First-principles data

compound, symmetry, case, functional, κ_L ∥ a (within one 100 nm grain) [W/m·K], κ_L ∥ b (within one 100 nm grain) [W/m·K], intragrain lattice thermal conductivity along c for a grain size of 100 nm [W/m·K]
Mg3In2Se6, R3, at 300 K, r2SCAN+rVV10, 1.8, 1.8, 2.0
Rb4PbO4, P-1, at 300 K, r2SCAN meta-GGA, 0.81, 0.66, 0.70
calcium magnesium copper arsenide Ca₃Mg₂Cu₂As₄, "P3̄m1, #164", at a temperature of 300 K, r2SCAN meta-GGA, 3.6, 3.6, 1.5
Ruddlesden-Popper Mn₂Sr₃O₇, -, at a temperature of 600 K, r2SCAN+U, 4.2, 4.2, 1.9